First-principles data

* CuInPI [I212121]: DFT-LDA unit cell volume (Z = 4) 412.9 Å³, volume per atom 25.80 Å³
* Ga2Sn2Ge [I-4]: r2SCAN+rVV10 conventional cell volume 546.6 Å³, number of formula units Z 4, volume per atom 27.33 Å³
* emplectite (CuBiS2): r2SCAN meta-GGA conventional cell volume 352.0 Å³, number of atoms in the cell 16
* Zr2Nb3Si2N3 [Cm]: DFT (PBEsol) cell volume V 270.3 Å³, number of formula units Z 2
* ordered In0.4Ga0.6As0.4Sb0.6 [R3m]: r2SCAN meta-GGA volume of the conventional unit cell (hexagonal axes) 864.4 Å³, number of atoms in the cell 30
* TiB4O8 [I-42m]: HSE06 hybrid DFT unit-cell volume (Z = 2) 401.7 Å³
* SrNb2F11 [Ibam]: r2SCAN meta-GGA cell volume V 860.2 Å³, number of atoms in the cell 56
* AgNiPuO6 [P-31c]: r2SCAN+U unit cell volume (18 atoms) 216.9 Å³, volume per atom 12.05 Å³
* CaIn2P2 [P63/mmc]: SevenNet-0+D3(BJ) (machine-learned potential) cell volume (10 atoms) 244.4 Å³, volume per atom 24.44 Å³
* La2CoSb4 [P-4m2]: r2SCAN meta-GGA cell volume V 196.6 Å³, number of atoms in the cell 7, volume per atom 28.08 Å³
* PtAu [P63/mmc]: DFT (PBEsol) cell volume V (Z = 2) 63.89 Å³, volume per atom 15.97 Å³
* WCoIr2 [Amm2]: r2SCAN meta-GGA unit cell volume (16 atoms) 219.5 Å³